Calculations on G-phase Nb6Fe16Si7 [Fm-3m] with r²SCAN yield a nearest neighbours (Fe–Si) of 2.32 Å and a nearest neighbours (Nb–Fe) of 2.78 Å.
Calculations on Tutton salt Tl2Co(SeO4)2·6H2O with r²SCAN+U yield a nearest neighbours (H–O) of 0.98 Å, a nearest neighbours (Se–O) of 1.64 Å, a nearest neighbours (Co–O) of 2.05 Å and a nearest neighbours (Tl–O) of 2.79 Å.
Calculations on barium titanium sulfide [Cmc21] with r²SCAN yield a nearest neighbours (Ti–S) of 2.25 Å and a nearest neighbours (Ba–S) of 3.37 Å.
Calculations on SnGa2Au8 [C2/m] with r²SCAN yield a nearest neighbours (Au–Ga) of 2.59 Å and a nearest neighbours (Au–Sn) of 2.80 Å.
Calculations on ZnIr3Mg6 [C2/m] with r²SCAN yield a nearest neighbours (Ir–Zn) of 2.49 Å, a nearest neighbours (Ir–Ir) of 2.51 Å and a nearest neighbours (Mg–Ir) of 2.63 Å.
With r²SCAN+rVV10, we obtain for TeS2O8 [C2/m] a nearest neighbours (S–O) of 1.42 Å and a nearest neighbours (Te–O) of 2.15 Å.
Calculations on Nb2Mn3Ni [R-3m] with r²SCAN yield a nearest neighbours (Mn–Ni) of 2.46 Å and a nearest neighbours (Nb–Mn) of 2.89 Å.
Calculations on CeNa2GeSe4 [P2/m] with r²SCAN+rVV10 yield a nearest neighbours (Ce–Se) of 2.81 Å, a nearest neighbours (Ge–Se) of 2.81 Å and a nearest neighbours (Na–Se) of 3.00 Å.